Calculated properties

Formula	Space group	Method	Remark	Total magnetic moment per formula unit [μB]
Bi2CrSe4	#12	r2SCAN+rVV10	-	4.00
PdCrO4	I41md	r2SCAN	-	2.00
YCuNiS4	#69	r2SCAN+rVV10	the magnetic order is undecided	0.8
high carnegieite (NaAlSiO4)	-	r2SCAN+rVV10	-	0.00
MnFe2Pd4Ni5	#25	WC	another spin order may be lower	14.08
Sc3WRe5	Imma	r2SCAN	-	0.00
ThTeSe2	#63	vdW-DF-cx	-	0.00
AlVO4	Cmcm	r2SCAN	-	0.00